Simulation summary

Calculations on C on P's site in MgSnP2 (I-42d) (in the growth that favours it most) with r2SCAN with HSE06 band edges (remark: further charges may be stable) yield a defect formation enthalpy with the Fermi energy at midgap of 2.75 eV.